{"formula": "CdSb2O4", "sg": "P42/mbc", "case": "temperature: 900, bands: hse06, carriers: holes, doping: 19", "xc": "perturbation theory (r²SCAN)", "high-frequency dielectric constant ε∞ used in the AMSET calculation": 4.1}
{"formula": "SnMg2GeP4", "sg": "No. 82", "xc": "perturbation theory (r²SCAN)", "high-frequency dielectric constant ε∞ used in the AMSET calculation": 8.3}
{"formula": "Rh3BiS6", "sg": "No. 163", "case": "temperature: 900, bands: hse06, carriers: holes, doping: 19", "xc": "perturbation theory (r²SCAN)", "high-frequency dielectric constant ε∞ used in the AMSET calculation": 16.8}
{"formula": "La2SrC6", "sg": "No. 14", "case": "temperature: 900, bands: hse06, carriers: electrons, doping: 19", "xc": "perturbation theory (r²SCAN)", "high-frequency dielectric constant ε∞ used in the AMSET calculation": 8.0}
{"formula": "AuCaSrSb", "sg": "No. 129", "case": "temperature: 300, bands: hse06, carriers: holes, doping: 19", "xc": "perturbation theory (r²SCAN)", "high-frequency dielectric constant ε∞ used in the AMSET calculation": 22.4}
{"formula": "IrPt3NaCs2Te6", "sg": "No. 166", "case": "temperature: 300, bands: hse06, carriers: holes, doping: 19", "xc": "perturbation theory (r²SCAN)", "high-frequency dielectric constant ε∞ used in the AMSET calculation": 9.8}
{"formula": "Sn2NaCsSb2", "sg": "No. 166", "xc": "perturbation theory (r²SCAN)", "high-frequency dielectric constant ε∞ used in the AMSET calculation": 10.8}
{"formula": "Cs2CdSnTe4", "sg": "I-42m", "xc": "perturbation theory (r²SCAN)", "high-frequency dielectric constant ε∞ used in the AMSET calculation": 6.2}
{"formula": "zinc indium telluride", "sg": "No. 82", "case": "temperature: 600, bands: hse06, carriers: holes, doping: 19", "xc": "perturbation theory (r²SCAN)", "high-frequency dielectric constant ε∞ used in the AMSET calculation": 8.5}
{"formula": "MgZnS2", "sg": "Pna21", "case": "temperature: 900, bands: hse06, carriers: electrons, doping: 19", "xc": "perturbation theory (r²SCAN)", "high-frequency dielectric constant ε∞ used in the AMSET calculation": 4.5}
{"formula": "Bi2AsS2", "sg": "No. 12", "xc": "perturbation theory (r²SCAN)", "high-frequency dielectric constant ε∞ used in the AMSET calculation": 15.1}
{"formula": "SnBaP2", "sg": "No. 122", "case": "temperature: 600, bands: hse06, carriers: electrons, doping: 19", "xc": "perturbation theory (r²SCAN)", "high-frequency dielectric constant ε∞ used in the AMSET calculation": 9.2}
{"formula": "MgSb2Te4", "sg": "No. 166", "xc": "perturbation theory (r²SCAN)", "high-frequency dielectric constant ε∞ used in the AMSET calculation": 19.9}
{"formula": "Sn2InAuZn2Te8", "sg": "No. 81", "case": "temperature: 600, bands: hse06, carriers: electrons, doping: 19", "xc": "perturbation theory (r²SCAN)", "high-frequency dielectric constant ε∞ used in the AMSET calculation": 11.3}
{"formula": "ZnCd2HgSb4", "sg": "No. 7", "xc": "perturbation theory (r²SCAN)", "high-frequency dielectric constant ε∞ used in the AMSET calculation": 24.5}
{"formula": "distrontium cerate", "sg": "No. 55", "xc": "perturbation theory (r²SCAN)", "high-frequency dielectric constant ε∞ used in the AMSET calculation": 4.1}